First-principles data

Task: estimate the HSE06 with spin–orbit coupling result for In$_{2}$CdGeAs$_{4}$ [I$\bar{4}$2m].
Answer: intrinsic Seebeck coefficient along the a axis at 300 K -614 uV/K, intrinsic Seebeck coefficient along the a axis at 600 K -300 uV/K, intrinsic Seebeck coefficient along the a axis at 900 K -197 uV/K, undoped thermopower at 300 K with ∇T along c -542 uV/K, undoped thermopower at 600 K with ∇T along c -294 uV/K and undoped thermopower at 900 K with ∇T along c -192 uV/K